Computed values

monoclinic ordered Hg0.5Cd0.5Te [Cm] was studied in Stillinger-Weber (force field), where its conventional cell volume equals 541.5 Å³, its number of atoms in the cell equals 16 and its volume per atom equals 33.84 Å³.

Within DFT (PBE), NbTi3Si2Ge2 [Pmm2] is found to have a volume of the conventional unit cell of 128.3 Å³ and a number of formula units Z of 1.

Within DFT (PBEsol), rhombohedral Ta2WCo9 [R3m] is found to have a cell volume V (hexagonal axes, 36 atoms) of 409.9 Å³ and a volume per atom of 11.39 Å³.

orthorhombic K2AgAuZrTe4 [C222] was studied in SCAN+rVV10, where its unit cell volume (18 atoms) equals 575.9 Å³ and its volume per atom equals 32.00 Å³.